Calculated properties

formula	symmetry	functional	result
C₁₆H₁₃ClO₂S	P1̄	r²SCAN+rVV10	hole mass (at 26° from [111]) 3.2 m_e; hole mass (at 17° from [11−1]) 12 m_e; hole mass (at 13° from [1−10]) 26 m_e
SnFe₈Nb₃	P3m1	r²SCAN + spin-orbit coupling	orbital moments (spins along c, Sn) 0.003 μB